{"compound": "NiAs-type MgTe", "space_group": "P63/mmc", "system": "Te vacancy", "method": "DFT-HSE06", "remark": "further charges may be stable", "transition level above valence band (+2/+1) [eV]": 1.42, "transition level below conduction band (+2/+1) [eV]": 0.09}
{"compound": "Cu4Te4Ti", "space_group": "I-42m", "system": "T = 300 K", "method": "DFT-r2SCAN", "lattice thermal conductivity [W/(m K)]": 3.8, "isotopically pure lattice thermal conductivity [W/(m K)]": 3.8, "lattice thermal conductivity in 100 nm grains [W/(m K)]": 2.0, "lattice thermal diffusivity [mm²/s]": 2.3, "isochoric heat capacity [MJ/(m³ K)]": 1.67, "heat capacity weighted anharmonic linewidth percent of frequency": 2.0}
{"compound": "BiGeTe3", "space_group": "P-31m", "method": "HSE06 + spin-orbit coupling", "undoped Seebeck coefficient (300 K) [μV/K]": -117, "undoped Seebeck coefficient (600 K) [μV/K]": -91, "undoped Seebeck coefficient (900 K) [μV/K]": -66}
{"compound": "24R-SiC", "space_group": "R3m", "system": "Ni on Si's site, site 3a at 0 0 0.71", "method": "r²SCAN with HSE06 band edges", "unpaired electrons (charge +2)": 0.00, "unpaired electrons (charge +1)": 1, "unpaired electrons (charge 0)": 2, "unpaired electrons (charge -1)": 3}
{"compound": "Ca9La2O12", "space_group": "P-3m1", "method": "DFT-HSE06", "density [g/cm³]": 3.92, "energy above competing phases [meV/atom]": 111}
{"compound": "GdMoO4F", "space_group": "P21/c", "system": "at 600 K", "method": "DFT-r2SCAN", "median free path (heat carriers) [nm]": 8.0, "median speed (heat carriers) [km/s]": 2.4, "median lifetime (heat carriers) [ps]": 3.1}
{"compound": "HgPb7Te8", "space_group": "Pmmm", "method": "GFN1-xTB (tight binding)", "lowest optical phonon at the zone centre (negative if imaginary) [cm⁻¹]": 20.67}
{"compound": "CuIn2PSe2", "space_group": "I-4m2", "system": "neutral Cu-site vacancy (VCu), under copper-rich conditions", "method": "r²SCAN+rVV10", "unrelaxed formation energy [eV]": 0.52}
{"compound": "Nb2PdS5", "space_group": "C2/m", "method": "r²SCAN + spin-orbit coupling", "remark": "The undoped crystal's own electrons and holes change the coefficient by 10 μV/K or more up to 10²¹ per cm³ at 300 K, up to 10²¹ at 600 K and up to 10²¹ at 900 K, and the second set's often at heavier doping and lower temperature too. Those values, of which some even have their sign reversed, hang on the overlap, and on giving electrons and holes the same relaxation time. r2SCAN can close a real gap. HSE06 gives these bands no gap", "undoped Seebeck coefficient (300 K) [μV/K]": 9, "undoped Seebeck coefficient (600 K) [μV/K]": -9, "undoped Seebeck coefficient (900 K) [μV/K]": -19}
{"compound": "B6Ba3O16Si2", "space_group": "P-1", "method": "r²SCAN with HSE06 band edges", "remark": "only lower bounds", "n type limit below conduction band [eV]": 2.27}
{"compound": "GaISc", "space_group": "P-3m1", "method": "r²SCAN+rVV10", "states at Fermi level with spin-orbit coupling [per eV per atom]": 0.23}
{"compound": "NTa2Zr", "space_group": "Cmmm", "method": "DFT-r2SCAN", "volume [Å³/atom]": 16}
{"compound": "BaLiSb", "space_group": "P63/mmc", "method": "r²SCAN+rVV10", "remark": "without LO-TO splitting", "highest zone-center phonon [cm-1]": 332}
{"compound": "ordered FeSb1.5As0.5", "space_group": "Pm", "method": "r²SCAN + spin-orbit coupling", "spin magnetisation [T]": 0.09}
{"compound": "BiGaCrO6", "space_group": "P42nm", "method": "DFT-r2SCAN", "distance to the next valence band of its spin [eV]": 0.00}
{"compound": "AsGeV", "space_group": "P4/nmm", "method": "DFT-r2SCAN", "plasma frequency [eV]": 1.82, "rms Fermi velocity [×10⁵ m/s]": 2.68, "resistivity times mean free path [×10⁻¹⁶ Ω m²]": 45.7, "lowest plasma frequency [eV]": 1.72, "highest plasma frequency [eV]": 1.87, "resistivity times mean free path along best axis [×10⁻¹⁶ Ω m²]": 41.4}
{"compound": "Cd2Se3Zn", "space_group": "Imm2", "system": "Fe at the Zn position (FeZn)", "method": "r²SCAN+rVV10 with HSE06 band edges", "transition level above valence band (+1/0) [eV]": 0.76, "transition level below conduction band (+1/0) [eV]": 0.95}
{"compound": "AgCu2SbSe4", "space_group": "I-42m", "method": "SG4", "formation energy [eV/atom]": -0.1}
{"compound": "Ir3La2Mn", "space_group": "R-3m", "method": "DFT-r2SCAN", "bulk modulus [GPa]": 144}
{"compound": "Ba2Cs2STe2", "space_group": "C2/m", "method": "DFT-PBEsol", "electron effective mass [m_e]": 0.26}
{"compound": "LiYSiO4", "space_group": "P21/c", "method": "DFT-r2SCAN", "shear modulus [GPa]": 57, "Young's modulus [GPa]": 148}
{"compound": "BaPdCr2O8", "space_group": "P-3", "method": "r²SCAN shifted to the HSE06 gap", "refractive index at long wavelengths": 2.31, "electronic permittivity": 5.36, "refractive index at 589 nm": 2.54, "birefringence at long wavelengths": 0.103, "birefringence at 589 nm": 0.196, "onset of direct absorption at 1 per μm [eV]": 2.77}
{"compound": "B2Ba4N4O", "space_group": "Cmce", "method": "GW (G0W0 from r²SCAN)", "calculated band gap [eV]": 4.5}
{"compound": "WSeTe/Mo0.25W0.75S2 bilayer", "method": "r²SCAN+rVV10 with HSE06 band edges", "electron barrier from the lower sheet into the upper [eV]": 0.700}
{"compound": "BaAg2SiTe2Se2", "space_group": "C2", "method": "r²SCAN+rVV10", "bulk over shear modulus": 2.57, "longitudinal sound speed [km/s]": 3.07, "transverse sound speed [km/s]": 1.56, "mean sound speed [km/s]": 1.74, "Debye temperature [K]": 170, "minimum lattice thermal conductivity [W/(m K)]": 0.37}
{"compound": "Si5Sn", "space_group": "P3m1", "system": "under biaxial strain of +3% in the (0001) plane, other dimensions fixed", "method": "B3PW91", "calculated smallest direct gap [eV]": 1.269}
{"compound": "I3O9Sc", "space_group": "R-3", "system": "CB electrons", "method": "HSE06 + spin-orbit coupling", "highest power factor over relaxation time (300 K) [×10¹⁰ W/(m K² s)]": 12, "highest power factor over relaxation time (600 K) [×10¹⁰ W/(m K² s)]": 15, "highest power factor over relaxation time (900 K) [×10¹⁰ W/(m K² s)]": 16}
{"compound": "P4Si2Sr3", "space_group": "C2/c", "system": "T = 600 K", "method": "r²SCAN+rVV10", "lattice thermal conductivity (a) [W/(m K)]": 1.8, "lattice thermal conductivity (b) [W/(m K)]": 1.7, "lattice thermal conductivity (c) [W/(m K)]": 1.8}
{"compound": "MgZnGeO4", "space_group": "P4122", "system": "at 300 K", "method": "DFT-r2SCAN", "cubic forces at classical thermal displacements percent of harmonic": 14, "four phonon percent of heat carrying phonons scattering": 3, "tunnelling percent of conductivity": 3}
{"compound": "VW", "space_group": "P-3m1", "system": "3:3 superlattice", "method": "MN15-L", "density of states within about 0.4 eV of the Fermi level [states/eV per atom]": 0.892}
{"compound": "BCsF4", "space_group": "Pnma", "system": "native F interstitial (F(i))", "method": "r²SCAN with HSE06 band edges", "transition level above valence band (+1/0) [eV]": 0.84, "transition level below conduction band (+1/0) [eV]": 9.19, "transition level above valence band (0/-1) [eV]": 3.71, "transition level below conduction band (0/-1) [eV]": 6.33}
{"compound": "CoPt2V", "space_group": "P4/mmm", "method": "DFT-r2SCAN", "mean Bader charge (V) [e]": 1.30, "mean Bader charge (Co) [e]": 0.32, "mean Bader charge (Pt) [e]": -0.81}